Simulation summary

CdMg7S6Se2 [P3m1] (ε_biax = +1% in the (0001) plane) was studied in HSE06 hybrid DFT, where its strain along the (0001) plane normal equals -0.777 %.